Simulation summary

With RPA@r²SCAN, we obtain for cubic BaSrFeRuO6 (space group #216) (superlattice with 1/1 periodicity) (remark: not the ground state) an energy of formation of -2.12 eV per atom.
Calculations on an As vacancy in monoclinic CdSiAsP (space group #9) with r²SCAN with HSE06 band edges yield an emission width at 300 K (electron capture at charge 0) of 0.26 eV.
With PBEsol, we obtain for orthorhombic trinickel aluminide (space group #59) an energy of formation of -0.42 eV per atom. Experimentally, Ni3Al (L1_2, Pm-3m) has a formation enthalpy of -37.5 kcal/mol, or -0.407 eV/atom.
Calculations on amorphous (Ta2O5)0.709(HfO2)0.188(TiO2)0.103 with r²SCAN+rVV10 (remark: a learned potential made the glass) yield a Cahill-Pohl minimum thermal conductivity at 300 K of 0.78 W/(m K), a Cahill-Pohl minimum thermal conductivity at high temperature of 0.84 W/(m K), a longitudinal speed of sound of 4.10 km/s and a transverse speed of sound of 2.27 km/s.
With r²SCAN+rVV10, we obtain for alpha-tellurium monoiodide (space group #2) a mean Bader charge (Te) of 0.27 e and a mean Bader charge (I) of -0.27 e.
Calculations on orthorhombic zirconium niobium germanide ZrNbGe (space group #62) with r2SCAN yield an interband ε2 (0.5 eV) of 54, an interband ε2 (0.75 eV) of 46, an interband ε2 (1 eV) of 35, an interband ε2 (1.25 eV) of 32, an interband ε2 (1.5 eV) of 27 and an interband ε2 (2 eV) of 21.
Calculations on electrons in monoclinic germanium arsenide with r²SCAN + SOC (remark: The undoped crystal's own electrons and holes change the coefficient by 10 μV/K or more up to 10¹⁹ per cm³ at 900 K, and the second set's often at heavier doping and lower temperature too. Those values hang on the gap, and on giving electrons and holes the same relaxation time. r2SCAN usually makes a gap too narrow. HSE06 gives these bands a gap of 0.93 eV) yield a Seebeck coefficient at 300 K (doping 1e+18 per cm³) of -335 μV/K, a Seebeck coefficient at 300 K (doping 1e+19 per cm³) of -214 μV/K, a Seebeck coefficient at 300 K (doping 1e+20 per cm³) of -142 μV/K and a Seebeck coefficient at 300 K (doping 1e+21 per cm³) of -51 μV/K.
With r²SCAN+rVV10, we obtain for K2YCrSe4 (space group P2/m) a mean Bader basin volume (K) of 21.1 Å³, a mean Bader basin volume (Y) of 14.8 Å³, a mean Bader basin volume (Cr) of 11.8 Å³ and a mean Bader basin volume (Se) of 34.8 Å³.
Calculations on trigonal intermetallic Sc3NiPd2 (space group #164) with r2SCAN yield a states at the Fermi level per eV per atom of its element (Sc 3d) of 0.60, a states at the Fermi level per eV per atom of its element (Ni 3d) of 0.48 and a states at the Fermi level per eV per atom of its element (Pd 4d) of 0.18.
With r²SCAN+rVV10, we obtain for monoclinic Pb2CdO2Cl2 (space group #12) (T = 300 K) a frequency below which heat is carried (50%) of 33 cm-1 and a frequency below which heat is carried (90%) of 143 cm-1.
With r²SCAN with HSE06 band edges, we obtain for a Fe dopant on a Dy site in A-type dysprosium(III) oxide (remark: 4f levels left out) a transition level above valence band (+3/+2) of 0.20 eV, a transition level below conduction band (+3/+2) of 5.55 eV, a transition level above valence band (+2/+1) of 0.39 eV, a transition level below conduction band (+2/+1) of 5.36 eV, a transition level above valence band (+1/0) of 1.04 eV and a transition level below conduction band (+1/0) of 4.71 eV.
Calculations on the (11-20) trigonal intermetallic CoPdNi2 surface (space group #156) (slab thickness = 7.7 Å) with HSE06 (remark: doubtful: it includes the strain energy of another functional's geometry) yield a surface energy of 1.39 J/m².